{"compound": "tetragonal KMgN", "space_group": "P4/nmm", "method": "r2SCAN+rVV10", "cell volume V [Å³]": 94.56, "number of atoms in the cell": 6, "volume per atom [Å³]": 15.76}
{"compound": "orthorhombic GaAlAsSb", "space_group": "Pmc21", "method": "DFT-HSE06", "cell volume V [Å³]": 207.2, "number of atoms in the cell": 8, "volume per atom [Å³]": 25.90}
{"compound": "orthorhombic CsPbCl3", "space_group": "Amm2", "method": "PET-MAD-S 1.6 (machine-learned potential)", "cell volume V [Å³]": 711.9, "number of formula units Z": 4}
{"compound": "cubic BaSnF6", "space_group": "Fm-3m", "method": "DFT-HSE06", "cell volume V [Å³]": 758.4, "number of atoms in the cell": 32}
{"compound": "tetragonal NbPtSi2", "space_group": "P4/nmm", "method": "DFT-r2SCAN", "cell volume V [Å³]": 122.3, "number of atoms in the cell": 8, "volume per atom [Å³]": 15.29}
{"compound": "Na3NbO8", "space_group": "I-42m", "method": "SevenNet-0 (machine-learned potential)", "cell volume V [Å³]": 322.9, "number of atoms in the cell": 24, "volume per atom [Å³]": 13.45}
{"compound": "orthorhombic Li2BaSi", "space_group": "Pmmn", "method": "MACE-MPA-0 (machine-learned potential)", "cell volume V [Å³]": 199.3, "number of atoms in the cell": 8}
{"compound": "hexagonal Ni6CuGe", "space_group": "P-6m2", "method": "DFT-PBEsol", "cell volume V [Å³]": 86.29, "number of formula units Z": 1, "volume per atom [Å³]": 10.79}
{"compound": "rhombohedral CoPd", "space_group": "R-3m", "method": "MEAM (force field)", "cell volume V (hexagonal axes, Z = 3) [Å³]": 78.95}
{"compound": "orthorhombic Ba4Al3Si", "space_group": "Pmm2", "method": "DFT-r2SCAN", "cell volume V (8 atoms) [Å³]": 293.4}
{"compound": "rock-salt InSe", "space_group": "Fm-3m", "method": "DFT-r2SCAN", "cell volume V (8 atoms) [Å³]": 201.6, "volume per atom [Å³]": 25.21}
{"compound": "RbBiS2", "space_group": "R-3m", "method": "PET-OMAD-S (machine-learned potential)", "cell volume V (hexagonal axes, Z = 3) [Å³]": 335.8}